DFT results

yttrium orthoaluminate perovskite / HSE06 / volume of the unit cell (20 atoms) 202.6 Å³
F$_4$Li$_2$Mn$_3$O$_2$ (No. 5) / r2SCAN+U / unit cell volume 257.6 Å³ / number of formula units Z 2 / volume per atom 11.71 Å³
AgGaSn (Fmmm) / PET-OMat-S (machine-learned potential) / volume of the unit cell 521.3 Å³ / number of formula units Z 8 / volume per atom 21.72 Å³
ZrIr intermetallic (No. 62) / r²SCAN / volume of the conventional unit cell 146.9 Å³ / number of atoms in the cell 8 / volume per atom 18.36 Å³
AgLaOTe (No. 156) / PBE / unit cell volume 105.6 Å³ / number of atoms in the cell 4
PtNiGeSi (Pmc21) / PET-MAD-S 1.6 (machine-learned potential) / volume of the conventional unit cell 113.6 Å³ / number of formula units Z 2
AlAs$_4$GaGeZn (No. 82) / r²SCAN / unit cell volume (16 atoms) 362.9 Å³
GeO$_4$Ti (No. 186) / rigid-ion Morse (force field) / cell volume 264.2 Å³ / number of atoms in the cell 12
nickel vanadium telluride (NiVTe$_2$) (No. 53) / r²SCAN / unit cell volume (Z = 4) 369.6 Å³
CNNbTi (No. 160) / r2SCAN+rVV10 / volume of the conventional unit cell (hexagonal axes, Z = 3) 124.8 Å³
yttrium scandium gallium nitride (YSc$_5$GaN$_7$) (No. 8) / PET-OMat-S+D3(BJ) (machine-learned potential) / cell volume V 322.3 Å³ / number of atoms in the cell 28 / volume per atom 11.51 Å³
10H-SiC (P3m1) / PBEsol / unit-cell volume (Z = 10) 206.7 Å³ / volume per atom 10.33 Å³